When Ba2Y2Bi2S [I4/mmm, #139] is calculated with r2SCAN+rVV10, the EFG V_zz (Bi) is -9.58 ×10²¹ V/m², the EFG asymmetry parameter η at the Bi site is 0.00, the Bi quadrupolar coupling magnitude is 97.7 MHz, the Bi NQR frequency ν_NQR (highest line) is 16.3 MHz, the EFG V_zz (S) is 2.32 ×10²¹ V/m² and the EFG asymmetry parameter η at the S site is 0.00. When C_{P} in MgCdSi2P4 [I-4, #82] (under the most favorable growth conditions for the defect) is calculated with r2SCAN with HSE06 band edges (remark: further charges may be stable), the E_f(q = 0, E_F = E_VBM) is 2.88 eV and the E_f(q = -1, E_F = E_VBM) is 3.16 eV.